First-principles data

We ran GFN1-xTB (tight binding) on tetragonal W-Mo compound W7Mo [P-4m2] and found that its conventional cell volume is 142.4 Å³, its number of atoms in the cell is 8 and its volume per atom is 17.80 Å³.